| crystal | space group | case | method | remark | result |
|---|---|---|---|---|---|
| K2ZrTaN6 | P4/mmm | P4/mmm order with 33% unlike pairs | optB88-vdW | doubtful: it includes the strain energy of another functional's geometry | relative energy E_rel (reference: Fm-3m ordering) 25.50 meV atom⁻¹ |
| tetragonal Si2BAs | I-42d | - | r²SCAN + spin-orbit coupling | The undoped crystal's own electrons and holes change the coefficient by 10 μV/K or more up to 10¹⁸ per cm³ at 300 K, up to 10¹⁹ at 600 K and up to 10²⁰ at 900 K, and the second set's often at heavier doping and lower temperature too. Those values hang on the gap, and on giving electrons and holes the same relaxation time. r2SCAN usually makes a gap too narrow. HSE06 gives these bands a gap of 0.58 eV | relaxation-time-normalized electrical conductivity of the undoped crystal at room temperature 0.023 ×10¹⁸ per Ω m s; relaxation-time-normalized electrical conductivity of the undoped crystal at 600 K 0.71 ×10¹⁸ per Ω m s; relaxation-time-normalized electrical conductivity of the undoped crystal at 900 K 2.9 ×10¹⁸ per Ω m s |
| orthorhombic In3Ir2Zr2Hf | Amm2 | 193Ir Mössbauer spectroscopy | r²SCAN | - | isomer shift (IS) at the Ir site relative to Ir metal 1.59 mm/s |
| SrScO(AsO4) | C2/c | - | r²SCAN | - | elastic stiffness C46 21.6 GPa |
| orthorhombic ordered BaTe0.25Se0.75 | Pmmm | - | r²SCAN + spin-orbit coupling | - | Seebeck coefficient S of the undoped material at 900 K -505 μV/K |
| Zn4TeSe3 | R3m | holes | HSE06 + spin-orbit coupling | - | S at carrier concentration 1e+18 cm⁻³ and T = 900 K 516 μV/K; S at carrier concentration 1e+19 cm⁻³ and T = 900 K 318 μV/K; S at carrier concentration 1e+20 cm⁻³ and T = 900 K 130 μV/K |
| KAgIn2O4 | P-3m1 | - | r²SCAN | - | total magnetic moment per atom 0.00 Bohr magnetons per atom |
| trigonal ZnBeMgTe3(11-20) slab | P3m1 | 10.6 Å slab | MACE-MPA-0 (machine-learned potential) | - | E_surf 0.19 J/m² |
| CsPt2Se3 | R-3m | at 600 K | r²SCAN+rVV10 | - | median group speed of heat-carrying modes in the direction of poorest heat conduction 0.93 km s⁻¹; τ_median of heat carriers along the axis of smallest κ 20 ps |
| monoclinic C12H7CuN6O2 | P21 | - | r²SCAN + spin-orbit coupling | - | spin splitting ΔEVB 0.00 meV; spin splitting ΔCB 1 meV |
| monoclinic MoMnLiO4F | Cc | - | r²SCAN+U | - | bulk elastic modulus 62 GPa |
| triclinic CoGeMo2Se6 | P1 | - | r²SCAN+rVV10 | - | maximum local magnetic moment 2.06 μ_B; saturation magnetization 0.00 T; energy of the lowest non-ferromagnetic order relative to the ferromagnetic state -179 meV per magnetic atom |
| Ba2ScGaO5 | Imma | - | r²SCAN | - | mass density 5.67 g/cm3; formation energy ΔEcp relative to the most competing phases 11 meV atom⁻¹; cohesive energy 5.83 eV per atom |
| Rb2Te3 | Pnma | temperature: 600, bands: hse06, carriers: electrons, doping: 19 | strained cells' levels (r²SCAN, without spin-orbit coupling) | - | electron deformation potential 1.6 eV |
| orthorhombic Cu5Pd6Hf | Cmmm | - | r²SCAN | - | 400–700 nm absorption cross section per volume of a sphere in water in the small-particle limit 14 μm²/μm³; 700–1350 nm absorption cross section per volume of a sphere in water in the small-particle limit 5.0 μm²/μm³ |
| amorphous Zr0.73Hf0.27OxNy (N/(N+O) = 0.49) | - | - | r²SCAN+rVV10 | a learned potential made the glass | harmonic cV at 100 K 0.143 J/g·K; harmonic cV at 150 K 0.219 J/g·K; harmonic cV at 200 K 0.278 J/g·K; harmonic cV at 250 K 0.322 J/g·K; harmonic cV at room temperature 0.354 J/g·K; harmonic cV at 400 K 0.395 J/g·K |
| monoclinic SiTe2 | P21/c | hole transport | r²SCAN + spin-orbit coupling | The undoped crystal's own electrons and holes change the coefficient by 10 μV/K or more up to 10¹⁸ per cm³ at 900 K, and the second set's often at heavier doping and lower temperature too. Those values hang on the gap, and on giving electrons and holes the same relaxation time. r2SCAN usually makes a gap too narrow. HSE06 gives these bands a gap of 1.17 eV | S at carrier concentration 1e+18 cm⁻³ and T = 600 K 551 μV/K; S at carrier concentration 1e+19 cm⁻³ and T = 600 K 358 μV/K; S at carrier concentration 1e+20 cm⁻³ and T = 600 K 197 μV/K; S at carrier concentration 1e+21 cm⁻³ and T = 600 K 101 μV/K |
| hexagonal Pu | P63/mmc | - | r²SCAN | - | DOS at the Fermi level (SOC included) 2.37 per eV per atom |
| tetragonal ScCoSr2AsO3 | P4/nmm | - | HSE | - | calculated spin-resolved band gap (one channel) 1.11 eV |
| orthorhombic CdTe2 | Pbca | temperature: 600, bands: hse06, carriers: holes, doping: 19 | strained cells' levels (r²SCAN, without spin-orbit coupling) | - | hole deformation potential 2.4 eV |
| tetragonal GaZnSr2 | P4/mmm | - | r²SCAN | - | interband contribution to ε2 at 0.5 eV 60; interband contribution to ε2 at 0.75 eV 50; interband contribution to ε2 at 1 eV 27; interband contribution to ε2 at 1.25 eV 15; interband contribution to ε2 at 1.5 eV 12; interband contribution to ε2 at 2 eV 13 |
| orthorhombic Au2RhCa3 | Pnma | - | r²SCAN | - | DOS at the Fermi level (SOC included) 0.48 per eV per atom |
| orthorhombic RhRu5Ta2 | Pbam | - | r²SCAN | - | mean atomic volume 14.5 Å^3/atom |
| orthorhombic CoCuRu | Pmm2 | - | DFT-LDA | - | calculated electronic band gap 0.00 eV |